Calculated properties

Compound & Space group & Method & Remark & Result \\
\hline
GeScSbSe₄ & I4̄m2, #119 & RPBE & - & conventional cell volume (Z = 2) 366.5 Å³ \\
La₃Ti₂N₃O₄ & Immm, #71 & MACE-MPA-0 (machine-learned potential) & - & conventional cell volume (Z = 2) 322.6 Å³ \\
SrMgCl4 & I41/a & r2SCAN & - & conventional cell volume 627.6 Å³; number of formula units Z 4 \\
Cd₄ZnS₄Te & Imm2, #44 & LDA & - & conventional cell volume 495.3 Å³; number of formula units Z 2 \\
AgBi₂GaO₅ & P2₁, #4 & r²SCAN+rVV10 & - & conventional cell volume 1071 Å³; number of atoms in the cell 72; volume per atom 14.87 Å³ \\
AgGe₂SiP₄ & Fmm2, #42 & SevenNet-0 (machine-learned potential) & doubtful: it relaxed to a cell whose proportions differ from the given one's by over 8% & conventional cell volume (Z = 4) 680.8 Å³ \\
Ti4SiSn & C2/m & HSE12s & - & conventional cell volume 198.7 Å³; number of formula units Z 2 \\
CsBr₂F & Cmcm, #63 & r²SCAN+rVV10 & - & conventional cell volume 552.5 Å³; number of formula units Z 4 \\
Li₃Ba₃SbBi₂ & P6̄2m, #189 & HSE06 & - & conventional cell volume 298.9 Å³; number of formula units Z 1; volume per atom 33.21 Å³ \\
KBaBO₃ & C2/m, #12 & PBEsol & - & conventional cell volume 362.6 Å³; number of atoms in the cell 24 \\
CaPdAuP₂ & I4̄m2, #119 & HSE06 & - & conventional cell volume 176.7 Å³; number of atoms in the cell 10; volume per atom 17.67 Å³ \\
ditantalum silicide & I4/mcm, #140 & r2SCAN & - & conventional cell volume (12 atoms) 192.1 Å³ \\
Ta₅W₄Mo & P4/mmm, #123 & r2SCAN & - & conventional cell volume 167.5 Å³; number of atoms in the cell 10 \\
MoSn2S5Se & P3m1 & r²SCAN+rVV10 & - & conventional cell volume (9 atoms) 195.8 Å³; volume per atom 21.76 Å³ \\
Sc5Mg4Ga & P4/mmm & r2SCAN & - & conventional cell volume 222.3 Å³; number of atoms in the cell 10; volume per atom 22.23 Å³ \\
Cd₂Mg₂S₃Se & R3m, #160 & PBEsol & - & conventional cell volume (hexagonal axes, 24 atoms) 587.8 Å³ \\